First-principles data

When Zn5S3SeTe [Imm2] is calculated with PET-OMAD-S (machine-learned potential), the unit cell volume is 429.0 Å³ and the number of formula units Z is 2. We ran hybrid DFT (HSE06) on K2RbF3 [Immm] and found that its unit cell volume is 260.9 Å³ and its number of formula units Z is 2. We ran hybrid DFT (HSE06) on TiO2-B and found that its cell volume is 283.2 Å³, its number of atoms in the cell is 24 and its volume per atom is 11.80 Å³. When Co4HfZrSiGe3 [Amm2] is calculated with WC, the volume of the conventional unit cell is 280.9 Å³, the number of formula units Z is 2 and the volume per atom is 14.04 Å³. When In3NAsSb [Cm] is calculated with SevenNet-0 (machine-learned potential), the unit cell volume (12 atoms) is 317.9 Å³. When MgZnO2 [R3m] is calculated with DFT-PBE, the unit cell volume (hexagonal axes) is 148.8 Å³, the number of formula units Z is 3 and the volume per atom is 12.40 Å³. We ran DFT-PBEsol on NbB4 [C2/m] and found that its conventional cell volume (Z = 2) is 89.64 Å³. We ran MACE-MPA-0 (machine-learned potential) on GaInNAs [P3m1] and found that its volume of the unit cell is 78.08 Å³ and its number of formula units Z is 1.